crystal	system	method	remark	result
amorphous Al3O3N	Ti on Al's site	HSE06	this method failed its lab check in oxides; a learned potential made the glass	std. dev. of the +1/0 charge transition level (above VBM, over sites) 0.49 eV; std. dev. of the 0/-1 charge transition level (above VBM, over sites) 0.49 eV
glassy O66.67Hf16.67Si16.67	Ca_Hf defect	HSE06	this method failed its lab check; a learned potential made the glass	std. dev. of the 0/-1 charge transition level (above VBM, over sites) 0.29 eV; std. dev. of the -1/-2 charge transition level (above VBM, over sites) 0.41 eV; std. dev. of the 0/-2 charge transition level (above VBM, over sites) 0.33 eV
glassy O66.67Si33.33	Al_Si defect	HSE06	this method failed its lab check; a learned potential made the glass; HSE06 spreads holes too much in silica	std. dev. of the 0/-1 charge transition level (above VBM, over sites) 0.30 eV
a-In₀.₁₄₂₉Ga₀.₁₄₂₉Zn₀.₁₄₂₉O₀.₅₇₁₄	carbon in an interstitial position (Cᵢ)	HSE06	this method failed its lab check; a learned potential made the glass; often metastable	std. dev. of the +2/0 charge transition level (above VBM, over sites) 0.35 eV